DFT results

Q: What does rSCAN give for Zn2SSe (P3m1, no. 156) (ε_biax = -1.5% in the (0001) plane, all other strains zero)?
A: The calculated direct band gap is 2.210 eV.

Task: estimate the PBE+U result for cubic PbTiO3 (Pm-3m).
Answer: calculated direct band gap 2.068 eV